Computed values

crystal & symmetry & theory & result \\
\hline
GeP₈Si₃Zn₄ & P4̄ & GGA-PBE & unit cell volume 315.5 Å³; number of formula units Z 1; volume per atom 19.72 Å³ \\
AsBi₅Se₄Te₅ & P3m1 & SevenNet-0+D3(BJ) (machine-learned potential) & unit cell volume (15 atoms) 451.7 Å³ \\
gamma-AlTi & P4/mmm & GGA-PBE & unit cell volume (2 atoms) 32.48 Å³ \\
Cd₃O₄Zn & P4̄3m & r²SCAN+D3(BJ)-ATM & unit cell volume (8 atoms) 119.4 Å³ \\
ScZr2In3 & Cmmm & r²SCAN & unit cell volume (12 atoms) 264.2 Å³; volume per atom 22.02 Å³ \\
Rh₄Sn₄Ti₃ & R3̄m & r²SCAN & unit cell volume (hexagonal axes) 620.1 Å³; number of formula units Z 3 \\
PbSc₃ & P6₃/mmc & LDA & unit cell volume 175.9 Å³; number of formula units Z 2 \\
CuSbSr₂ & I4/mmm & HSE & unit cell volume (8 atoms) 243.8 Å³ \\
Al₃Ga₃N₅P & Cm & GGA-PBEsol & unit cell volume 294.1 Å³; number of formula units Z 2 \\
Nb2Ag & I4/mmm & BEEF-vdW & unit cell volume (Z = 2) 108.8 Å³ \\
INaNiO₆ & P312 & r²SCAN & unit cell volume (Z = 1) 109.4 Å³ \\
BaO₃U & Pnma & r²SCAN+rVV10 & unit cell volume (20 atoms) 341.2 Å³; volume per atom 17.06 Å³ \\